SnInO2F [P4mm, tetragonal] by r2SCAN+rVV10 => electrons per atom (filled shells, In 5s) 0.5, band centre from the valence band top (filled shells, In 5s) -5.94 eV, electrons per atom (filled shells, In 5p) 0.7, band centre from the valence band top (filled shells, In 5p) -4.33 eV, electrons per atom (filled shells, Sn 5s) 1.6, band centre from the valence band top (filled shells, Sn 5s) -3.93 eV
InGa3As4 [Pmm2], +1% biaxial strain in the (010) plane by HSE => lowest optical phonon at the zone centre (negative if imaginary) 60.81 cm⁻¹
RuPdCaSi2 [F222, orthorhombic] by r²SCAN => density of states within about 0.4 eV of the Fermi level 0.372 states/eV per atom, highest zone-centre vibration of the computed cell 403.8 cm⁻¹
Ga2In7Sr3 [Cmmm, orthorhombic] by r²SCAN => field gradient Vzz (Ga) 0.79 ×10²¹ V/m², field gradient's asymmetry (Ga) 0.22, quadrupole coupling size (Ga) 3.26 MHz, highest NQR line (Ga) 1.64 MHz
TiHf4Sc [Amm2, orthorhombic], ε_biax = -1.2% in the (100) plane by PET-OMat-S (machine-learned potential) => energy relative to the unstrained cell 4.173 meV/atom, mean in-plane stress, positive in tension -2.610 GPa
ZrHfC [P3m1, trigonal] by r²SCAN => permittivity at 633 nm (ε1) 1.4, permittivity at 633 nm (ε2) 14
RbGaSbH [P3m1], at 300 K by r2SCAN+rVV10 => cubic forces at classical thermal displacements percent of harmonic 22, four phonon percent of heat carrying phonons scattering 17, tunnelling percent of conductivity 2
BaSb2O6 [P-31m, trigonal], point defect H_{i} by the study of a defect (r2SCAN, against HSE06's band edges, with one trapped carrier's self-interaction removed) => defect's formation energy in mid-gap, under the growth that favours it 0.06 eV
Cu3Y4O4S4 [I-42m, tetragonal] by r²SCAN => unscreened plasma energy of free electrons 1.49 eV, least unscreened plasma energy over polarisations 0.83 eV, lowest plasmon 0.88 eV, width of clear window above plasmon 0.87 eV, sunlight absorbed by an opaque piece 80 %, daylight through a 10 nm film 87 %
CdCu2O3 [Cmmm] by MACE-MPA-0 (machine-learned potential) => shear modulus (Hill average) 29.72 GPa, Young's modulus (Hill average) 82.53 GPa, Poisson's ratio (Hill average) 0.388, longitudinal speed of sound in a polycrystal 4.970 km/s, transverse speed of sound in a polycrystal 2.123 km/s, elastic Debye temperature 311.5 K
AlCuTe2 [I-42d, tetragonal] by HSE => magnetic moment 0.00 μB per atom
PtCoGe4 [R-3m, rhombohedral] by r²SCAN => electrons per atom (filled shells, Ge 4p) 2.6, band centre from the Fermi level (filled shells, Ge 4p) -4.30 eV